r2SCAN+rVV10 gives CsGeIBr2 (space group P4/mmm, #123) a field gradient Vzz (Cs) of 1.32 ×10²¹ V/m², a field gradient's asymmetry (Cs) of 0.00, a quadrupole coupling size (Cs) of 0.109 MHz, a highest NQR line (Cs) of 0.023 MHz, a field gradient Vzz (Ge) of -2.69 ×10²¹ V/m² and a field gradient's asymmetry (Ge) of 0.00.

DFT-r2SCAN gives RuRh2Ga3 intermetallic (space group P4/mmm, #123) a lattice constant a of 3.006 Å, a lattice constant c of 8.953 Å, a density of 10.59 g/cm³, a mean distance to the nearest neighbour of 2.579 Å and a mean distance from Ga to its 8 nearest neighbours of 2.597 Å.

DFT-r2SCAN gives a (3 3 1)-oriented half-Heusler TaRuSb surface (remark: may be polar) a surface energy of 2.21 J/m2.

DFT-r2SCAN gives barium aluminum titanium oxide (BaAl2Ti2O8) (space group P-3, #147) (300 K) a median free path (heat carriers) of 8.2 nm, a median speed (heat carriers) of 2.5 km/s and a median lifetime (heat carriers) of 4.0 ps.